[r2SCAN meta-GGA] Mo2P (P-62m): volume of the conventional unit cell (9 atoms) = 127.9 Å³, volume per atom = 14.21 Å³
[r²SCAN+rVV10] InLaBa2Se5 (Cmc21): volume of the conventional unit cell = 1112 Å³, number of formula units Z = 4